Calculated properties

| compound | symmetry | theory | remark | bulk over shear modulus | longitudinal sound speed [km/s] | transverse sound speed [km/s] | mean sound speed [km/s] | Debye temperature [K] | minimum lattice thermal conductivity [W/(m K)] | lab value |
|---|---|---|---|---|---|---|---|---|---|---|
| double perovskite Sr2TmRuO6 | - | r²SCAN | - | 2.01 | 6.24 | 3.41 | 3.80 | 477 | 1.3 | - |
| KLaPdO3 | C2/m | r²SCAN | - | 1.83 | 4.86 | 2.73 | 3.04 | 359 | 0.90 | - |
| La2O3 | R-3 | r²SCAN | - | 2.03 | 5.15 | 2.81 | 3.13 | 350 | 0.84 | La2O3 (P-3m1): Debye temperature = 433 K |
| LuAgPb | P-62m | r²SCAN | metallic, and in good metals electrons carry most of the heat | 2.24 | 3.26 | 1.73 | 1.93 | 200 | 0.45 | - |
| HfZn22 | Fd-3m | r²SCAN | metallic, and in good metals electrons carry most of the heat | 1.85 | 4.58 | 2.57 | 2.86 | 348 | 0.91 | - |
| Ti3VMo | P2_1/m | r²SCAN | metallic, and in good metals electrons carry most of the heat | 2.44 | 5.75 | 2.96 | 3.32 | 390 | 1.0 | - |
| C16H16N4O4 | P-1 | r²SCAN+rVV10 | - | 2.24 | 5.41 | 2.86 | 3.20 | 469 | 1.5 | - |
| ScRh6Ga5 | Cmmm | r²SCAN | metallic, and in good metals electrons carry most of the heat | 2.59 | 5.50 | 2.78 | 3.11 | 385 | 1.1 | - |
| Hf2Al4C5 | R-3m | r²SCAN | metallic, and in good metals electrons carry most of the heat | 1.38 | 7.62 | 4.63 | 5.12 | 669 | 1.8 | - |
| Y5NiPb3 | P63/mcm | r²SCAN | metallic, and in good metals electrons carry most of the heat | 1.71 | 3.82 | 2.19 | 2.44 | 242 | 0.51 | - |
| Na2O2 | P-62m | r²SCAN | - | 1.64 | 6.25 | 3.63 | 4.02 | 521 | 1.4 | - |
| LaAgAu | Pmma | r²SCAN | metallic, and in good metals electrons carry most of the heat | 4.15 | 3.02 | 1.29 | 1.46 | 149 | 0.37 | - |
| RuRh2Ge4 | C2/m | r²SCAN | metallic, and in good metals electrons carry most of the heat | 2.01 | 5.01 | 2.74 | 3.05 | 354 | 0.89 | - |
| CoNi6Rh2 | C2/m | r²SCAN | metallic, and in good metals electrons carry most of the heat | 2.23 | 5.99 | 3.17 | 3.55 | 469 | 1.4 | - |
| Ta6W2Mo | C2/m | r²SCAN | metallic, and in good metals electrons carry most of the heat | 3.01 | 4.47 | 2.15 | 2.41 | 278 | 0.73 | - |
| PuTe3 | Cmcm | r²SCAN+rVV10 | metallic, and in good metals electrons carry most of the heat | 1.86 | 2.99 | 1.68 | 1.87 | 178 | 0.36 | - |
| (NH4)2Cu2P6O18·8H2O | P-1 | r²SCAN+rVV10 | - | 2.37 | 4.94 | 2.57 | 2.88 | 411 | 1.3 | - |
| Sr2CuInO3S | P4/nmm | r²SCAN | - | 2.39 | 5.12 | 2.65 | 2.97 | 349 | 0.90 | - |
| Cs3As | P63cm | r²SCAN+rVV10 | - | 2.03 | 2.08 | 1.13 | 1.26 | 105 | 0.19 | - |
| Mn2Sn | P6_3/mmc | r²SCAN | metallic, and in good metals electrons carry most of the heat | 2.29 | 3.91 | 2.06 | 2.30 | 262 | 0.66 | - |
| C12H10CdN2O8 | P2/c | r²SCAN+rVV10 | - | 2.42 | 4.19 | 2.16 | 2.42 | 339 | 1.0 | - |
| HfZrBiAs | P-6m2 | r²SCAN | metallic, and in good metals electrons carry most of the heat | 1.83 | 4.34 | 2.44 | 2.71 | 285 | 0.64 | - |
| ordered CuAlSe0.5S1.5 | C2 | r²SCAN | - | 2.30 | 5.85 | 3.07 | 3.43 | 382 | 0.93 | - |
| Fe2NbIn | P4/mmm | r²SCAN | metallic, and in good metals electrons carry most of the heat | 1.85 | 5.18 | 2.90 | 3.23 | 387 | 0.99 | - |
| Y6Mg5Au | Cmmm | r²SCAN | metallic, and in good metals electrons carry most of the heat | 1.74 | 4.42 | 2.52 | 2.80 | 279 | 0.59 | - |
| FeNi2Zn | P4/mmm | r²SCAN | metallic, and in good metals electrons carry most of the heat | 2.37 | 5.63 | 2.92 | 3.27 | 433 | 1.3 | - |
| C12H8O2 | P2_1/c | r²SCAN+rVV10 | - | 2.15 | 4.05 | 2.17 | 2.42 | 344 | 1.1 | - |
| MnGeO3 | Pmma | r²SCAN+U | - | 2.50 | 7.20 | 3.68 | 4.12 | 564 | 1.7 | MnGeO3 (ilmenite structure, R-3): longitudinal speed of sound = 6.96 km/s (polycrystal), transverse speed of sound = 3.61 km/s (polycrystal); MnGeO3 (orthopyroxene (enstatite type), Pbca): Debye temperature = 230 K (calorimetric, from heat capacity between 15.6 and 29 K) |
| PdAg5Au4 | P4/mmm | r²SCAN | metallic, and in good metals electrons carry most of the heat | 4.31 | 3.50 | 1.47 | 1.67 | 193 | 0.54 | - |
| GdB2C2 | P4/mbm | r²SCAN | metallic, and in good metals electrons carry most of the heat | 1.38 | 7.42 | 4.50 | 4.98 | 677 | 1.9 | - |
| Ca2AlF8 | C2/m | r²SCAN | - | 2.57 | 5.96 | 3.01 | 3.38 | 433 | 1.2 | - |
| CuSeO4·5H2O | P-1 | r²SCAN+rVV10 | - | 2.42 | 4.68 | 2.42 | 2.71 | 392 | 1.3 | - |